Simulation summary

With r2SCAN meta-GGA, we obtain for Sc3Zn2Al (Cmmm) a per-atom electron population of the occupied Sc(3d) states of 2.1, an occupied Sc 3d band centre relative to E_F of -1.64 eV, a per-atom electron population of the occupied Zn(3d) states of 9.9, an occupied Zn 3d band centre relative to E_F of -7.28 eV, a per-atom electron population of the occupied Al(3p) states of 2.8 and an occupied Al 3p band centre relative to E_F of -2.40 eV. With r2SCAN+U, we obtain for La₂NiPdO₆ (R3̄) a per-atom electron population of the occupied La(5d) states of 1.1, an occupied La 5d band center relative to the valence band maximum of -2.82 eV, a per-atom electron population of the occupied La(4f) states of 0.2, an occupied La 4f band center relative to the valence band maximum of -1.98 eV, a per-atom electron population of the occupied Ni(3d) states of 8.1 and an occupied Ni 3d band center relative to the valence band maximum of -2.80 eV. With r2SCAN meta-GGA, we obtain for Rh₂ZnAl (Fm3̄m) a per-atom electron population of the occupied Rh(4d) states of 8.6, an occupied Rh 4d band centre relative to E_F of -2.46 eV, a per-atom electron population of the occupied Zn(3d) states of 10, an occupied Zn 3d band centre relative to E_F of -7.04 eV, a per-atom electron population of the occupied Al(3p) states of 2.3 and an occupied Al 3p band centre relative to E_F of -3.88 eV. With r2SCAN+rVV10, we obtain for SnGeSe2 (P21/m) a per-atom electron population of the occupied Sn(5s) states of 1.8, an occupied Sn 5s band center relative to the valence band maximum of -5.98 eV, a per-atom electron population of the occupied Sn(5p) states of 1.9, a per-atom electron population of the occupied Ge(4s) states of 1.8, an occupied Ge 4s band center relative to the valence band maximum of -7.00 eV and a per-atom electron population of the occupied Ge(4p) states of 2.0. With r2SCAN meta-GGA, we obtain for Y₅SeS₅ (C2/m) a per-atom electron population of the occupied Y(4d) states of 2.0, a per-atom electron population of the occupied Se(4p) states of 4.5, an occupied Se 4p band centre relative to E_F of -5.41 eV, a per-atom electron population of the occupied S(3p) states of 4.7 and an occupied S 3p band centre relative to E_F of -4.69 eV. Calculations on K3LiCe3S8 (R-3m) with r2SCAN+rVV10 yield a per-atom electron population of the occupied K(3p) states of 6.0, an occupied K 3p band center relative to the valence band maximum of -12.98 eV, a per-atom electron population of the occupied Ce(5d) states of 2.1, a per-atom electron population of the occupied Ce(4f) states of 1.0, an occupied Ce 4f band center relative to the valence band maximum of -0.85 eV and a per-atom electron population of the occupied S(3p) states of 4.7. With r2SCAN+U, we obtain for AcFeSbO6 (P-31c) a per-atom electron population of the occupied Sb(5s) states of 0.7, an occupied Sb 5s band center relative to the valence band maximum of -7.99 eV, a per-atom electron population of the occupied Sb(5p) states of 1.0, an occupied Sb 5p band center relative to the valence band maximum of -4.78 eV, a per-atom electron population of the occupied O(2p) states of 4.9 and an occupied O 2p band center relative to the valence band maximum of -2.78 eV. Calculations on Rh₄Zn₃Sn (R3̄m) with r2SCAN meta-GGA yield a per-atom electron population of the occupied Rh(4d) states of 8.7, an occupied Rh 4d band centre relative to E_F of -2.27 eV, a per-atom electron population of the occupied Zn(3d) states of 10, an occupied Zn 3d band centre relative to E_F of -6.97 eV, a per-atom electron population of the occupied Sn(5s) states of 1.3 and an occupied Sn 5s band centre relative to E_F of -8.61 eV. With r2SCAN+rVV10, we obtain for La₅RuBi₂ (Pnma) a per-atom electron population of the occupied La(5d) states of 2.2, an occupied La 5d band centre relative to E_F of -1.84 eV, a per-atom electron population of the occupied La(4f) states of 0.2, an occupied La 4f band centre relative to E_F of -1.67 eV, a per-atom electron population of the occupied Ru(4d) states of 7.3 and an occupied Ru 4d band centre relative to E_F of -2.19 eV. Calculations on Tl2HgPuCl6 (R3) with r2SCAN+U yield a per-atom electron population of the occupied Pu(5f) states of 4.8, an occupied Pu 5f band center relative to the valence band maximum of -2.09 eV, a per-atom electron population of the occupied Cl(3p) states of 5.3 and an occupied Cl 3p band center relative to the valence band maximum of -1.99 eV. Calculations on BiAsSe₃ (P2₁/m) with r2SCAN+rVV10 yield a per-atom electron population of the occupied Bi(6s) states of 2.0, an occupied Bi 6s band center relative to the valence band maximum of -10.37 eV, a per-atom electron population of the occupied Bi(6p) states of 2.3, a per-atom electron population of the occupied As(4s) states of 1.9, an occupied As 4s band center relative to the valence band maximum of -10.53 eV and a per-atom electron population of the occupied As(4p) states of 2.7. With r2SCAN+U, we obtain for K4U3NbO12 (Im-3m) a per-atom electron population of the occupied K(3p) states of 6.0, an occupied K 3p band center relative to the valence band maximum of -12.62 eV, a per-atom electron population of the occupied U(6d) states of 1.6, an occupied U 6d band center relative to the valence band maximum of -3.88 eV, a per-atom electron population of the occupied U(5f) states of 2.6 and an occupied U 5f band center relative to the valence band maximum of -1.56 eV. With r2SCAN+U, we obtain for GdCrSeO₆ (P3̄1c) a per-atom electron population of the occupied Gd(5d) states of 1.1, an occupied Gd 5d band center relative to the valence band maximum of -4.05 eV, a per-atom electron population of the occupied Gd(4f) states of 7.1, an occupied Gd 4f band center relative to the valence band maximum of -3.46 eV, a per-atom electron population of the occupied Cr(3d) states of 4.1 and an occupied Cr 3d band center relative to the valence band maximum of -2.00 eV. With r2SCAN meta-GGA, we obtain for Mg2NiGa2 (C2/m) a per-atom electron population of the occupied Ni(3d) states of 9.0, an occupied Ni 3d band centre relative to E_F of -1.92 eV, a per-atom electron population of the occupied Ga(4s) states of 1.4, an occupied Ga 4s band centre relative to E_F of -6.50 eV, a per-atom electron population of the occupied Ga(4p) states of 2.9 and an occupied Ga 4p band centre relative to E_F of -2.92 eV. Calculations on ScPdSi (Pnma) with r2SCAN meta-GGA yield a per-atom electron population of the occupied Sc(3d) states of 1.8, an occupied Sc 3d band centre relative to E_F of -2.14 eV, a per-atom electron population of the occupied Pd(4d) states of 9.2, an occupied Pd 4d band centre relative to E_F of -4.03 eV, a per-atom electron population of the occupied Si(3p) states of 3.2 and an occupied Si 3p band centre relative to E_F of -3.10 eV. Calculations on C₁₀H₁₀N₂O₈ (P1̄) with r2SCAN+rVV10 yield a per-atom electron population of the occupied C(2p) states of 2.3, an occupied C 2p band center relative to the valence band maximum of -5.30 eV, a per-atom electron population of the occupied H(1s) states of 0.4, an occupied H 1s band center relative to the valence band maximum of -7.03 eV, a per-atom electron population of the occupied O(2p) states of 4.7 and an occupied O 2p band center relative to the valence band maximum of -3.93 eV. With r2SCAN meta-GGA, we obtain for CsCl-type FeRh a per-atom electron population of the occupied Fe(3d) states of 6.4, an occupied Fe 3d band centre relative to E_F of -4.07 eV, a per-atom electron population of the occupied Rh(4d) states of 8.4 and an occupied Rh 4d band centre relative to E_F of -3.37 eV. Calculations on Sc₆SiSe₂S₃ (C2/m) with r2SCAN meta-GGA yield a per-atom electron population of the occupied S(3p) states of 4.8 and an occupied S 3p band centre relative to E_F of -5.49 eV. With r2SCAN meta-GGA, we obtain for NaCoNbSe₃ (P2₁/m) a per-atom electron population of the occupied Co(3d) states of 7.8, an occupied Co 3d band center relative to the valence band maximum of -2.31 eV, a per-atom electron population of the occupied Nb(4d) states of 4.1, an occupied Nb 4d band center relative to the valence band maximum of -3.28 eV, a per-atom electron population of the occupied Se(4p) states of 4.6 and an occupied Se 4p band center relative to the valence band maximum of -3.69 eV. With r2SCAN meta-GGA, we obtain for Cu₈SeS₅ (F4̄3m) a per-atom electron population of the occupied Cu(3d) states of 9.6, an occupied Cu 3d band centre relative to E_F of -2.32 eV, a per-atom electron population of the occupied Se(4p) states of 4.9, an occupied Se 4p band centre relative to E_F of -3.06 eV, a per-atom electron population of the occupied S(3p) states of 4.9 and an occupied S 3p band centre relative to E_F of -4.17 eV. Calculations on LiIrAl₂ (Fm3̄m) with r2SCAN meta-GGA yield a per-atom electron population of the occupied Ir(5d) states of 8.3, an occupied Ir 5d band centre relative to E_F of -3.18 eV, a per-atom electron population of the occupied Al(3p) states of 2.2 and an occupied Al 3p band centre relative to E_F of -3.94 eV. With r2SCAN meta-GGA, we obtain for Y₃Au₇Sn₃ (P6₃/m) a per-atom electron population of the occupied Y(4d) states of 2.2, an occupied Y 4d band centre relative to E_F of -2.92 eV, a per-atom electron population of the occupied Au(5d) states of 9.6, an occupied Au 5d band centre relative to E_F of -4.90 eV, a per-atom electron population of the occupied Sn(5s) states of 1.5 and an occupied Sn 5s band centre relative to E_F of -7.69 eV. With r2SCAN+rVV10, we obtain for Fr4K2BiSb (P-6m2) a per-atom electron population of the occupied K(3p) states of 6.0, an occupied K 3p band center relative to the valence band maximum of -15.02 eV, a per-atom electron population of the occupied Bi(6s) states of 1.9, an occupied Bi 6s band center relative to the valence band maximum of -9.03 eV, a per-atom electron population of the occupied Bi(6p) states of 4.7 and an occupied Bi 6p band center relative to the valence band maximum of -0.36 eV. Calculations on Sr₂Pt₄CuGe₃ (P4̄m2) with r2SCAN meta-GGA yield a per-atom electron population of the occupied Ge(4p) states of 3.0 and an occupied Ge 4p band centre relative to E_F of -3.76 eV. With r2SCAN meta-GGA, we obtain for Hf₂Ti₃As₂ (C2/m) a per-atom electron population of the occupied Hf(5d) states of 3.2, an occupied Hf 5d band centre relative to E_F of -1.95 eV, a per-atom electron population of the occupied Ti(3d) states of 3.0, an occupied Ti 3d band centre relative to E_F of -1.53 eV, a per-atom electron population of the occupied As(4s) states of 1.5 and an occupied As 4s band centre relative to E_F of -12.21 eV. Calculations on BiAlGeO5 (Pbam) with r2SCAN meta-GGA yield a per-atom electron population of the occupied Ge(4s) states of 0.6, an occupied Ge 4s band center relative to the valence band maximum of -8.61 eV, a per-atom electron population of the occupied Ge(4p) states of 1.0, an occupied Ge 4p band center relative to the valence band maximum of -5.47 eV, a per-atom electron population of the occupied O(2p) states of 5.1 and an occupied O 2p band center relative to the valence band maximum of -3.60 eV. With r2SCAN meta-GGA, we obtain for LiYbCu₂P₂ (P3̄m1) a per-atom electron population of the occupied Yb(5d) states of 2.2, a per-atom electron population of the occupied Yb(4f) states of 13.5, an occupied Yb 4f band centre relative to E_F of -0.75 eV, a per-atom electron population of the occupied Cu(3d) states of 9.7, an occupied Cu 3d band centre relative to E_F of -3.26 eV and a per-atom electron population of the occupied P(3p) states of 4.2. Calculations on rutile-type RhO₂ with r2SCAN meta-GGA yield a per-atom electron population of the occupied Rh(4d) states of 6.9, an occupied Rh 4d band centre relative to E_F of -3.61 eV, a per-atom electron population of the occupied O(2p) states of 4.8 and an occupied O 2p band centre relative to E_F of -4.52 eV. Calculations on Hf₆CrTe₂ (P6̄2m) with r2SCAN meta-GGA yield a per-atom electron population of the occupied Hf(5d) states of 3.2, an occupied Hf 5d band centre relative to E_F of -2.15 eV, a per-atom electron population of the occupied Cr(3d) states of 5.1, an occupied Cr 3d band centre relative to E_F of -2.00 eV, a per-atom electron population of the occupied Te(5s) states of 1.5 and an occupied Te 5s band centre relative to E_F of -13.57 eV. Calculations on Sc4CuGaAl2 (R-3m) with r2SCAN meta-GGA yield a per-atom electron population of the occupied Ga(4p) states of 2.5, an occupied Ga 4p band centre relative to E_F of -2.74 eV, a per-atom electron population of the occupied Al(3p) states of 2.6 and an occupied Al 3p band centre relative to E_F of -2.32 eV. With r2SCAN+rVV10, we obtain for Ba₈AgAu₃ (R3̄m) a per-atom electron population of the occupied Ba(5p) states of 6.0, an occupied Ba 5p band centre relative to E_F of -14.56 eV, a per-atom electron population of the occupied Ag(4d) states of 9.9, an occupied Ag 4d band centre relative to E_F of -5.29 eV, a per-atom electron population of the occupied Au(5d) states of 9.8 and an occupied Au 5d band centre relative to E_F of -4.95 eV. Calculations on TlICl₄ (Fddd) with r2SCAN+rVV10 yield a per-atom electron population of the occupied Tl(6s) states of 2.0, an occupied Tl 6s band center relative to the valence band maximum of -3.25 eV, a per-atom electron population of the occupied Tl(6p) states of 0.7, a per-atom electron population of the occupied I(5p) states of 3.9, a per-atom electron population of the occupied Cl(3p) states of 5.4 and an occupied Cl 3p band center relative to the valence band maximum of -2.25 eV.